DFT results

With r²SCAN, we obtain for Hf2Al3Ge2 in C2/m a bare Drude plasma energy of 3.60 eV, a lowest bare plasma energy over all polarisations of 2.90 eV, an energy of the lowest-lying plasmon of 17.72 eV, a total solar absorptance of an opaque surface of 42 %, a daylight transmittance of a 10 nm film of 16 % and a hyperbolic bandwidth of 0.00 eV.

With r²SCAN, we obtain for La3Mg2Ag in Cmmm a bare Drude plasma energy of 2.91 eV, a lowest bare plasma energy over all polarisations of 2.86 eV, an energy of the lowest-lying plasmon of 10.48 eV, a plasmonic quality factor −ε_1/ε_2 at 633 nm of 0.48, a total solar absorptance of an opaque surface of 39 % and a daylight transmittance of a 10 nm film of 29 %.